r²SCAN run on Al1 Ge1 Ni2 [Fm-3m, cubic] finished: total solar absorptance of a smooth, flat surface = 40 %, LSPR quality factor −ε′/ε″ (λ = 633 nm) = 0.00, reflectivity R(λ = 633 nm) = 54 %, visible light transmission (VLT) at 10 nm film thickness = 21 %, polarised reflectance contrast ΔR at 633 nm = 0 points, principal plasma energy ratio ħω_p,mid/ħω_p,max = 1
r²SCAN run on Li1 Pt2 Ti1 [Fm-3m, cubic] finished: total solar absorptance of a smooth, flat surface = 38 %, LSPR quality factor −ε′/ε″ (λ = 350 nm) = 0.00, reflectivity R(λ = 350 nm) = 41 %, visible light transmission (VLT) at 10 nm film thickness = 29 %, polarised reflectance contrast ΔR at 350 nm = 0 points, principal plasma energy ratio ħω_p,mid/ħω_p,max = 1
r²SCAN run on C6 Ga1 Si1 Sr2 [P-6m2, hexagonal] finished: total solar absorptance of a smooth, flat surface = 50 %, LSPR quality factor −ε′/ε″ (λ = 633 nm) = 0.10, reflectivity R(λ = 633 nm) = 36 %, visible light transmission (VLT) at 10 nm film thickness = 54 %, polarised reflectance contrast ΔR at 633 nm = 21 points
r²SCAN run on Sc2BiSb [R-3m] finished: total solar absorptance of a smooth, flat surface = 54 %, LSPR quality factor −ε′/ε″ (λ = 250 nm) = 0.16, reflectivity R(λ = 250 nm) = 42 %, visible light transmission (VLT) at 10 nm film thickness = 27 %, polarised reflectance contrast ΔR at 250 nm = 1 points